Computed values

Calculations on Ge-site Al next to Ge-site Al in α-quartz GeO2 (space group #152) with DFT-HSE06 yield an E(-1/-2) - E_VBM of 3.08 eV and an E_CBM - E(-1/-2) of 2.38 eV. Calculations on K3UCl6 (space group #14) with r²SCAN+U yield a distance between the nearest uranium and chlorine atoms of 2.76 angstrom and a distance between the nearest potassium and chlorine atoms of 3.04 angstrom. With DFT-r2SCAN, we obtain for NiPt (space group #47) an absolute value of the spin moment μ_S at the Ni site (SOC included) of 0.92 Bohr magnetons, an absolute value of the spin moment μ_S at the Pt site (SOC included) of 0.35 Bohr magnetons and a spin contribution to the total magnetic moment with SOC of 1.19 μB per formula unit. With DFT-r2SCAN, we obtain for Ni3Sn (space group Pmmn) a modulus of rigidity of 67 GPa and a modulus of elasticity in tension of 179 GPa. With optB88-vdW, we obtain for a (110) film of Ir2CoGe4 (about 10 Å thick (on the ordered crystal's own axes)) a mean density of states in a window of roughly ±0.2 eV centred on E_F of 0.620 states/eV per atom. Calculations on Se62Ge28Si10 glass with r²SCAN+rVV10 (remark: a learned potential made the glass) yield a mass density (ρ) of 4.128 g/cm³, a modulus of elasticity in tension of 18.327 GPa, an average atomic coordination of 2.720, a mean bond length of 2.371 angstrom and a formation energy per atom (E_form) of -0.247 eV/atom. Calculations on HfTa3Fe8 (space group #160) with DFT-r2SCAN yield a total magnetic moment per atom of 1.32 μB per atom. With DFT-r2SCAN, we obtain for La3AsO6 (space group #36) a ΔE_f of -3.13 eV/atom. Calculations on Rh2TaIn (space group #139) with DFT-r2SCAN yield an In 5p orbital occupancy per atom of 2.3 and an occupied In 5p band centre relative to E_F of -4.05 eV. With DFT-r2SCAN, we obtain for TiNi2P2 (space group P-3m1) a density of electronic states at ε_F of 0.55 per eV per atom. Calculations on Sr3WO6 (space group #14) with DFT-r2SCAN yield a bulk-to-shear modulus ratio of 2.18, a longitudinal sound velocity v_L of 5.57 km s⁻¹, a S-wave velocity V_S of 2.97 km s⁻¹, an average sound velocity of 3.32 km s⁻¹, a characteristic Debye temperature Θ of 403 K and a minimum phonon thermal conductivity of 1.1 W m⁻¹ K⁻¹. Calculations on Hf2Mn (space group #12) with DFT-r2SCAN yield a plasma frequency of 2.29 eV, a root-mean-square Fermi velocity of 2.35 ×10⁵ m/s, a resistivity–mean free path product (ρλ) of 24.4 ×10⁻¹⁶ Ω m², a smallest principal plasma frequency of 1.09 eV, a largest principal plasma frequency of 3.41 eV and a resistivity × MFP along the best axis of 11.9 ×10⁻¹⁶ Ω m². With DFT-r2SCAN, we obtain for Ba2Ag2Ga3 (space group #12) a partial DOS of Ba 5d states at E_F per eV and Ba atom of 0.70, a partial DOS of Ag 4d states at E_F per eV and Ag atom of 0.050, a partial DOS of Ga 4s states at E_F per eV and Ga atom of 0.051 and a partial DOS of Ga 4p states at E_F per eV and Ga atom of 0.51. Calculations on In4P3Sb (space group Pmm2) with r²SCAN+SOC yield a volume per atom of 27.8 Å3/atom. With DFT-r2SCAN, we obtain for Rb2PbPu3O12 (space group #166) a conduction-band density-of-states effective mass of 12 mₑ, a CB effective density of states at 300 K of 1e+21 per cm³, a ΔE to next CB (same spin) of 0.00 eV, a m_h* of 14 mₑ, a valence band DOS mass of 9.8 mₑ and an effective DOS N_v (T = 300 K) of 7.7e+20 per cm³. With DFT-r2SCAN, we obtain for Cu2HgGeTeS3 (space group Cm) an average phonon frequency of 168 cm^-1, a Debye characteristic temperature from the first moment of the phonon spectrum of 322 K, a maximum phonon gap of 41 cm^-1, a zero-point energy correction of 31.2 meV/atom and a specific heat at constant volume at 298 K of 0.298 J g⁻¹ K⁻¹.